{"formula": "RbKNa2S2", "sg": "P4mm", "xc": "PBEsol", "cell volume V [Å³]": 157.9, "number of formula units Z": 1}
{"formula": "tetragonal Ca2 Fe1 Ir3 Si4", "sg": "P-4m2, tetragonal", "xc": "r²SCAN", "volume of the conventional unit cell [Å³]": 165.6, "number of atoms in the cell": 10}
{"formula": "tetragonal Cu1 Mg4 Pt1", "sg": "I422, tetragonal", "xc": "r²SCAN", "unit cell volume (12 atoms) [Å³]": 216.7}
{"formula": "hexagonal La1 Rh1 Zn1", "sg": "P-62m, hexagonal", "xc": "r²SCAN", "unit cell volume [Å³]": 186.1, "number of formula units Z": 3}
{"formula": "C14 Laves phase TiFe2", "sg": "P63/mmc, hexagonal", "xc": "r²SCAN", "volume of the conventional unit cell [Å³]": 159.6, "number of formula units Z": 4}
{"formula": "Ba4La12Ni16Sn29Sb3", "sg": "Cmm2", "xc": "r²SCAN", "conventional cell volume [Å³]": 3095, "number of formula units Z": 2}
{"formula": "TiCo2Ge", "sg": "Fm-3m", "xc": "LDA", "unit cell volume [Å³]": 186.3, "number of atoms in the cell": 16, "volume per atom [Å³]": 11.65}
{"formula": "cubic Ba2BiTaO6", "xc": "HSE06", "cell volume V [Å³]": 634.4, "number of formula units Z": 4}
{"formula": "TaNbV2O10", "sg": "Amm2", "xc": "HSE06", "conventional cell volume [Å³]": 429.5, "number of atoms in the cell": 28}
{"formula": "tetragonal Al2 Fe1 Rh1", "sg": "P4/mmm, tetragonal", "xc": "r²SCAN", "volume of the conventional unit cell (4 atoms) [Å³]": 51.52}
{"formula": "monoclinic Cd1 Ga2 O2", "sg": "P21/c, monoclinic", "xc": "r2SCAN+rVV10", "unit cell volume [Å³]": 1256, "number of atoms in the cell": 80}
{"formula": "orthorhombic C4 Mn1 Sc3", "sg": "Immm, orthorhombic", "xc": "r²SCAN", "volume of the conventional unit cell (Z = 2) [Å³]": 182.6}